First-principles data

formula & space group & functional & result \\
\hline
Ni₃Cu₂Be₄In & P4/nmm, No. 129 & DFT-r2SCAN & volume of the conventional unit cell (Z = 2) 221.2 Å³ \\
Mn₂Pt₅Zn & P4mm, No. 99 & DFT-r2SCAN & volume of the conventional unit cell (Z = 1) 117.5 Å³; volume per atom 14.69 Å³ \\
ErMn₂AlAs & I4mm, No. 107 & SevenNet-0 (machine-learned potential) & volume of the conventional unit cell (Z = 2) 165.2 Å³ \\
ScZr₄Mg & Cmmm, No. 65 & DFT-r2SCAN & volume of the conventional unit cell (Z = 2) 280.7 Å³ \\
RhPb2 & I4/mcm & DFT-r2SCAN & volume of the conventional unit cell (Z = 4) 266.0 Å³ \\
SiGe & I4̄m2, No. 119 & DFT-PBE & volume of the conventional unit cell 69.40 Å³; number of formula units Z 2 \\
Zn₃In₂Te₆ & R3, No. 146 & r2SCAN+rVV10 & volume of the conventional unit cell (hexagonal axes, Z = 3) 1043 Å³ \\
LiScBr₄ & P2/c, No. 13 & r2SCAN+rVV10 & volume of the conventional unit cell 319.6 Å³; number of formula units Z 2; volume per atom 26.63 Å³ \\
La2In2TeSe3 & Pm & r2SCAN+SOC & volume of the conventional unit cell 222.9 Å³; number of formula units Z 1; volume per atom 27.86 Å³ \\
BaSn₂Te₃ & C2/c, No. 15 & DFT-PBEsol & volume of the conventional unit cell 841.3 Å³; number of atoms in the cell 24; volume per atom 35.06 Å³ \\
SrGaSb & P3m1, No. 156 & AM05 & volume of the conventional unit cell 86.08 Å³; number of formula units Z 1; volume per atom 28.69 Å³ \\
LaCuSb₂ & P4/nmm, No. 129 & DFT-PBEsol & volume of the conventional unit cell (8 atoms) 191.9 Å³ \\